First-principles data

NbSn2S6 (P-31m), sheet, 1 layer
functional: PBEsol+DMFT
electronic specific heat coefficient: 6.003 mJ/(mol K²)

(001)-oriented β-Mn-type Mo3Al2C surface, thickness t = 3.4 Å
functional: PBEsol+DMFT
electronic specific heat coefficient: 19.224 mJ/(mol K²)

(001)-oriented Fe1 Sc4 Te1 surface (C2/c, monoclinic), thickness t = 7.6 Å
functional: PBEsol+DMFT
electronic specific heat coefficient: 12.786 mJ/(mol K²)

Ga2 Ni3 Y1 (Cmmm, orthorhombic)
functional: PBEsol+DMFT
electronic specific heat coefficient: 14.988 mJ/(mol K²)

N1 Nb3 O2 (P4/mmm, tetragonal)
functional: PBEsol+DMFT
electronic specific heat coefficient: 2.676 mJ/(mol K²)

Ni2 Sn3 (P63/mmc, hexagonal)
functional: PBEsol+DMFT
electronic specific heat coefficient: 4.560 mJ/(mol K²)

(100)-oriented Mo1 Si1 Ta1 surface (Pnma, orthorhombic), thickness t = 6.8 Å
functional: PBEsol+DMFT
electronic specific heat coefficient: 4.722 mJ/(mol K²)

(010)-oriented Al6 Mo1 Nb1 surface (C2/m, monoclinic), thickness t = 3.9 Å
functional: PBEsol+DMFT
electronic specific heat coefficient: 24.656 mJ/(mol K²)